When Ba3La4O9 (R3) is calculated with DFT-r2SCAN, the mean phonon frequency (Ba) is 90 cm-1, the mean phonon frequency (La) is 138 cm-1 and the mean phonon frequency (O) is 287 cm-1.

When Sr2CaAs2 (Ibam) is calculated with r2SCAN+rVV10, the mean phonon frequency (Sr) is 100 cm-1, the mean phonon frequency (Ca) is 190 cm-1 and the mean phonon frequency (As) is 126 cm-1.